{"compound": "hexagonal CuGd3GeS7", "space_group": "P6_3, No. 173", "method": "r2SCAN meta-GGA", "vibrational entropy (50 K) [J/(mol K)]": 40, "vibrational entropy (100 K) [J/(mol K)]": 122, "vibrational entropy (200 K) [J/(mol K)]": 268, "vibrational entropy (298 K) [J/(mol K)]": 372, "vibrational entropy (600 K) [J/(mol K)]": 571, "vibrational entropy (1000 K) [J/(mol K)]": 721}
{"compound": "triclinic ZrNa2Ge2O7", "space_group": "P-1, No. 2", "method": "r2SCAN meta-GGA", "vibrational entropy (50 K) [J/(mol K)]": 17, "vibrational entropy (100 K) [J/(mol K)]": 66, "vibrational entropy (200 K) [J/(mol K)]": 169, "vibrational entropy (298 K) [J/(mol K)]": 252, "vibrational entropy (600 K) [J/(mol K)]": 431, "vibrational entropy (1000 K) [J/(mol K)]": 576}
{"compound": "trigonal Mo3NbSe7Te", "space_group": "P3m1, No. 156", "system": "-1% biaxial strain in the (0001) plane", "method": "PBEsol+DMFT", "electronic heat capacity coefficient γ [mJ/(mol K²)]": 8.14}
{"compound": "monoclinic Ta2Cr2C3", "space_group": "C2/m, No. 12", "method": "PBEsol+DMFT", "electronic heat capacity coefficient γ [mJ/(mol K²)]": 9.653}